First-principles data

compound, symmetry, functional, average distance from the Mn site to its 6 nearest neighbors [angstrom]
Mg2MnI6, C2/m, r²SCAN+rVV10, 2.905